DFT results

- cubic InSbSn₂ (space group Fm3̄m): PET-OMAD-S (machine-learned potential) unit-cell volume 416.1 Å³, number of atoms in the cell 16
- B1 barium telluride: PBE unit cell volume (8 atoms) 353.2 Å³
- triclinic Cs₂Ga₂Se₃Te (space group P1): r2SCAN unit cell volume 295.8 Å³, number of atoms in the cell 8
- tetragonal CuPt (space group P4/mmm): r2SCAN unit cell volume (6 atoms) 80.70 Å³
- Ti3Fe2Zn3 (space group P-62m): r2SCAN cell volume V 116.5 Å³, number of formula units Z 1, volume per atom 14.56 Å³
- monoclinic Br₄CeCl₂Li₂ (space group C2/m): r2SCAN+rVV10 cell volume V (18 atoms) 487.1 Å³, volume per atom 27.06 Å³
- Y2CuLiC (space group P4/mmm): PET-OMAD-S (machine-learned potential) volume of the conventional unit cell (5 atoms) 92.45 Å³
- rhombohedral AlIn₃S₆ (space group R3): PBEsol volume of the unit cell (hexagonal axes) 618.8 Å³, number of atoms in the cell 30
- orthorhombic CuFeNi₂ (space group Pmmm): r2SCAN cell volume V (Z = 1) 44.32 Å³
- cubic K₂O₆RuY (space group Fm3̄m): PET-OMAD-S (machine-learned potential) unit cell volume 547.4 Å³, number of formula units Z 4, volume per atom 13.68 Å³
- rhombohedral Li₂MgSbScSn (space group R3m): HSE06 volume of the conventional unit cell (hexagonal axes) 405.0 Å³, number of formula units Z 3, volume per atom 22.50 Å³
- rhombohedral BrClK₂ (space group R3̄m): r2SCAN+rVV10 unit cell volume (hexagonal axes, 12 atoms) 390.8 Å³, volume per atom 32.57 Å³
- monoclinic As₂AuCuNa₄ (space group C2/m): r2SCAN unit cell volume 342.6 Å³, number of atoms in the cell 16
- HZO (space group C2/m): PBE+D3(BJ) volume of the conventional unit cell 168.2 Å³, number of atoms in the cell 12
- rhombohedral Ga₂GeIn₂Te₅ (space group R3m): PBEsol unit cell volume (hexagonal axes, 30 atoms) 798.8 Å³
- tetragonal Au₂CoSn (space group P4mm): PBEsol unit cell volume 65.86 Å³, number of formula units Z 1